First-principles data

Calculations on Th2AgZnSi2 (space group Pmm2, orthorhombic) with r2SCAN+rVV10 yield a volume of the unit cell (6 atoms) of 129.7 Å³.